First-principles data

According to r²SCAN, Sr2PtGa3 (P-6m2) has a total magnetic moment of 0.00 μB per formula unit. At the r²SCAN level, Li₂MgZrO₄ (Imm2, orthorhombic) shows a net magnetic moment of 0.00 μB/formula unit. According to r²SCAN, Mn₂TaGa (P4/mmm, tetragonal) has a total magnetic moment of 4.19 μB per formula unit. At the r2SCAN+rVV10 level, HfSnSe₃ (Pnma, orthorhombic) shows a magnetic moment of 0.00 μB/formula unit.